Compound  Symmetry  Method  Result
Ta2CoAl3  R-3m  r2SCAN meta-GGA  unit cell volume (hexagonal axes) 261.4 Å³; number of atoms in the cell 18
Pd3Si2  P-3m1  r2SCAN meta-GGA  unit cell volume (Z = 1) 74.88 Å³
KRb3Sr4Bi2As2  Imm2  Hartree-Fock+SOC  conventional cell volume 1169 Å³; number of formula units Z 2
Zr2TiSe3Te3  Cm  rev-vdW-DF2  cell volume V 476.6 Å³; number of atoms in the cell 18; volume per atom 26.48 Å³
Rb4SeS4  P-43m  MACE-MPA-0 (machine-learned potential)  conventional cell volume 322.6 Å³; number of formula units Z 1; volume per atom 35.84 Å³
ordered NiSi0.875Ge0.125  R3  DFT (PBEsol)  cell volume V (hexagonal axes) 545.1 Å³; number of atoms in the cell 48; volume per atom 11.36 Å³
BePd3P16F48  F-43m  r2SCAN meta-GGA  unit cell volume 4521 Å³; number of formula units Z 4
RhHf2N2  I4/mmm  r2SCAN meta-GGA  conventional cell volume 122.7 Å³; number of atoms in the cell 10; volume per atom 12.27 Å³
PrAu5Zn  I-4m2  r2SCAN meta-GGA  volume of the conventional unit cell (14 atoms) 270.9 Å³; volume per atom 19.35 Å³
MgNi2P2  I4/mmm  MACE-MPA-0 (machine-learned potential)  cell volume V (10 atoms) 133.6 Å³; volume per atom 13.36 Å³
TiCu5Ag3  Imm2  r2SCAN meta-GGA  volume of the conventional unit cell (18 atoms) 253.4 Å³
Pb5Ge6C  Pm  DFT (PBEsol)  unit cell volume 293.6 Å³; number of atoms in the cell 12
ScNi5Al4  P4/mmm  PET-OMat-S (machine-learned potential)  volume of the unit cell (Z = 1) 127.5 Å³
NaAlCrF6  Pc  DFT (PBEsol)  cell volume 212.6 Å³; number of formula units Z 2
ordered Mo0.5W0.5C  P63/mmc  DFT-LDA  unit cell volume 80.59 Å³; number of atoms in the cell 8; volume per atom 10.07 Å³
fluorite TiO2  Fm-3m  HSE06 hybrid DFT  unit cell volume 108.9 Å³; number of atoms in the cell 12